Calculated properties

Ag2BeGeSe4 [I-4, tetragonal] (absolute temperature 300 K) was studied in r2SCAN, where its lattice thermal conductivity within one 100 nm grain (a) equals 0.71 W/(m K), its lattice thermal conductivity within one 100 nm grain (b) equals 0.71 W/(m K) and its lattice thermal conductivity within one 100 nm grain (c) equals 0.52 W/(m K). Ba2BiPuO6 (barium bismuth plutonium oxide) [C2/m, monoclinic] was studied in r2SCAN, where its energy above hull equals 0.0 meV/atom, its cohesive energy equals 5.37 eV/atom, its density equals 8.09 g/cm³ and its formation energy with spin-orbit coupling equals -2.688 eV/atom. C15 TiCo2 [Fd-3m] (+2% biaxial strain in the (110) plane) was studied in HSE06, where its lowest optical phonon at the zone centre (negative if imaginary) equals -110.0 cm⁻¹. dihafnium sulfide [P6_3/mmc, hexagonal] was studied in r2SCAN, where its interband ε2 (3 eV) equals 11 and its interband ε2 (5 eV) equals 9.6.